TM run on RhCu7 (space group #225), neutral H interstitial (H_{i}), 32-atom supercell finished: density of states within about 0.4 eV of the Fermi level = 0.435 states/eV per atom
r2SCAN + SOC run on SrZnGe2O6 (space group C2/c) finished: r2SCAN gap with the coupling = 3.50 eV
PBE0 run on α-quartz SiO2, native O interstitial neighboring Zr replacing Si (O_{i}–Zr_{Si}) finished: transition level above valence band (+2/+1) = 1.30 eV, transition level above valence band (+1/0) = 1.99 eV, transition level above valence band (0/-1) = 4.09 eV, transition level above valence band (-1/-2) = 4.65 eV
r2SCAN+rVV10 run on Sc2Br3 (space group #12) finished: electron density of states mass = 3.0 m_e, effective density of conduction states at 300 K = 1.3e+20 per cm³, distance to the next conduction band = 0.18 eV, hole mass = 4.4 m_e, hole density of states mass = 4.5 m_e, effective density of valence states at 300 K = 2.4e+20 per cm³
r2SCAN+rVV10 run on Ge0.622Zn0.378Te (space group #160), substitutionally disordered alloy (remark: The semilocal gap was 0.06 eV narrower at other k-points than at the end members' valleys, so the gap is too wide by about that) finished: volume = 28 Å³/atom
r2SCAN with HSE06 band edges run on Li8Ta2O9 (space group P-1), Ta on Li's site, site 2i at 0.29 0.63 0.05 (remark: further charges may be stable) finished: transition level above valence band (+2/0) = 4.59 eV, transition level below conduction band (+2/0) = 0.98 eV
HSE06 + SOC run on Ba2Sr(BO3)2 (space group #12), conduction-band electrons finished: Seebeck coefficient at 900 K (doping 1e+18 per cm³) = -584 μV/K, Seebeck coefficient at 900 K (doping 1e+19 per cm³) = -387 μV/K, Seebeck coefficient at 900 K (doping 1e+20 per cm³) = -199 μV/K, Seebeck coefficient at 900 K (doping 1e+21 per cm³) = -64 μV/K
r2SCAN+rVV10 run on Fr3BAs2 (space group #15) finished: mean Bader charge (Fr) = 0.73 e, mean Bader charge (B) = -0.27 e, mean Bader charge (As) = -0.97 e
r2SCAN meta-GGA run on TiZn4 (space group #74) finished: volume = 15 Å³/atom
r2SCAN meta-GGA run on RbNa2VO4 (space group #121) finished: formation energy = -2.4 eV/atom
r2SCAN+rVV10 run on Ba2SrCaSb2O (space group #71) finished: vibrational free energy (50 K) = 23 meV/atom, vibrational free energy (100 K) = 17 meV/atom, vibrational free energy (200 K) = -9 meV/atom, vibrational free energy (298 K) = -46 meV/atom, vibrational free energy (600 K) = -203 meV/atom, vibrational free energy (1000 K) = -471 meV/atom
HSE06 hybrid DFT run on amorphous AlMgO (atomic ratio Al:Mg:O = 28.6:14.3:57.1), H replacing O (H_{O}), mean of the individual site values (remark: this method failed its lab check; a learned potential made the glass) finished: transition level above valence band (0/-1) = 4.18 eV, transition level below conduction band (0/-1) = 1.00 eV, transition level above valence band (+1/-1) = 4.55 eV, transition level below conduction band (+1/-1) = 0.62 eV
r2SCAN+U run on Na4CrO4 (space group #2) finished: magnetic moment = 0.2 μB/atom
r2SCAN meta-GGA run on Ba3Au3In8 (space group Immm) finished: reflectance (450 nm) = 62 %, reflectance (550 nm) = 62 %, reflectance (633 nm) = 60 %, reflectance (650 nm) = 60 %
r2SCAN+rVV10 run on Rb2AmCl5 (space group #62) finished: electrons per atom (filled shells, Rb 4p) = 6.0, band centre from the valence band top (filled shells, Rb 4p) = -9.41 eV, electrons per atom (filled shells, Am 6d) = 1.8, electrons per atom (filled shells, Am 5f) = 6.2, band centre from the valence band top (filled shells, Am 5f) = -0.63 eV, electrons per atom (filled shells, Cl 3p) = 5.5
r2SCAN meta-GGA run on LaPd2Al (space group #166) finished: shear modulus = 30.1 GPa, Young's modulus = 81.2 GPa, Poisson ratio = 0.35, density = 7.52 g/cm³, hydrostatic bulk modulus = 88.7 GPa, universal anisotropy index = 0.43
HSE06 hybrid DFT run on RhSbTe (space group #198) finished: calculated least direct gap = 1.00 eV
r2SCAN+rVV10 run on amorphous TaLaHfOx (Ta:La:Hf = 35:34:31) (remark: a learned potential made the glass; this method failed its lab check; its conductivities tend to be low) finished: Allen-Feldman thermal conductivity (600 K) = 0.814 W/(m K)
HSE06 hybrid DFT run on C10H8N6Se2Zn (space group #64), vacant H site (Va_{H}), 16g site at (0.11, 0.18, 0.06) finished: transition level above valence band (+1/-1) = 1.37 eV, transition level below conduction band (+1/-1) = 1.66 eV
HSE06 hybrid DFT run on Li4P2S6 (space group #164), As replacing S (As_{S}), Wyckoff site 6i, x = 0.23, y = 0.77, z = 0.24 finished: transition level above valence band (+3/+2) = 0.33 eV, transition level below conduction band (+3/+2) = 3.39 eV, transition level above valence band (+2/+1) = 0.41 eV, transition level below conduction band (+2/+1) = 3.31 eV, transition level above valence band (+1/0) = 1.39 eV, transition level below conduction band (+1/0) = 2.33 eV
r2SCAN meta-GGA run on BaGa2Al2 (space group #139) finished: electrons per atom (filled shells, Ba 5p) = 5.9, band centre from the Fermi level (filled shells, Ba 5p) = -13.58 eV, electrons per atom (filled shells, Ga 4s) = 1.2, band centre from the Fermi level (filled shells, Ga 4s) = -6.18 eV, electrons per atom (filled shells, Ga 4p) = 2.3, band centre from the Fermi level (filled shells, Ga 4p) = -2.92 eV
r2SCAN+rVV10 with HSE06 band edges run on ScPO4(100) [I41/amd]/CuScO2(10-10) [P63/mmc] interface finished: valence offset (film less substrate) = -4.03 eV, conduction offset (film less substrate) = -0.97 eV
r2SCAN+rVV10 with HSE06 band edges run on CdIn4As4Se (space group #160), vacant As site (Va_{As}), Wyckoff position 3a (0, 0, 0.05) (remark: further charges may be stable) finished: zero phonon line (hole capture at charge +2) = 0.28 eV, relaxation energy (hole capture at charge +2) = 0.64 eV, mean phonon energy (hole capture at charge +2) = 11 meV, lower bound on the Huang Rhys factor (hole capture at charge +2) = 60.3, classical barrier to nonradiative capture (hole capture at charge +2) = 0.05 eV
r2SCAN+rVV10 run on GeO (space group #44) finished: mean Bader basin volume (Ge) = 22.8 Å³, mean Bader basin volume (O) = 14.0 Å³